First-principles data

formula, space group, case, functional, remark, surface energy [J/m²]
NaCl-type LaSb(100) surface, -, -, DFT (r2SCAN), -, 0.5
IrNi5Zn6, Cmmm, "(010) surface, 18.3 Å film", HSE12s, doubtful: it includes the strain energy of another functional's geometry, 1.6
AsCa(10-10) surface, P-62m, "Ca termination above 2 As, Ca and Ca2As2", r2SCAN+rVV10, -, 1.1
Co2N(101) surface, Pnnm, -, DFT (r2SCAN), -, 1.1
Hf3O8Ti(010) surface, P-1, 2 O termination above 2 O and 2 Hf, DFT (r2SCAN), -, 1.5
Al3CrLa2(10-10) surface, P6_3/mmc, slab thickness = 14.8 Å, r2SCAN+rVV10, doubtful: it includes the strain energy of another functional's geometry, 1.2
AlB2-type B2Zr(11-20) surface, -, -, DFT (r2SCAN), -, 3.6
wolframite-type FeNbO4(010) surface, -, -, DFT (r2SCAN), -, 0.8
Bi2Ca2O5(010) surface, P-1, CaBi termination above BiO, DFT (r2SCAN), -, 0.8
Au2Ho(001) surface, I4/mmm, slab thickness = 9.0 Å, PBEsol+SOC, -, 1.3
GeSSe(100) surface, P2_1/c, -, DFT (r2SCAN), -, 0.0
BaO6TaV(110) surface, Pmc2_1, -, r2SCAN+rVV10, -, 0.9
C3SnZr4(10-10) surface, P6_3/mmc, -, DFT (PBEsol), -, 2.1
CdGe2MgP4(102) surface, I-4, -, r2SCAN+rVV10, -, 0.9
BePo(21-30) surface, P6_3mc, -, DFT (r2SCAN), -, 0.3
KTl3Se2, C2/m, (001) surface, DFT (r2SCAN), -, 0.1
Al5S8(001) surface, F-43m, slab thickness = 9.8 Å, SevenNet-0 (machine-learned potential), -, 0.0
F5FeMn(001) surface, C2/c, -, r2SCAN+U, may be polar, 0.6
CaCuO3SScSr(100) surface, P4/nmm, -, DFT (r2SCAN), -, 0.9
GaLaNi(100) surface, P2_1/c, La termination above Ga, DFT (r2SCAN), -, 1.0
γ-CuI(331) surface, -, -, r2SCAN+rVV10, -, 0.3
CaScPt2Ga2, P-3m1, "(11-20) surface, 4.4 Å film", hybrid DFT (HSE06), doubtful: it includes the strain energy of another functional's geometry, 1.3
AuCs3Sn4(100) surface, P-4m2, -, DFT (r2SCAN), -, 0.2
CdZnS2, P-4m2, (100) surface, DFT (r2SCAN), -, 0.5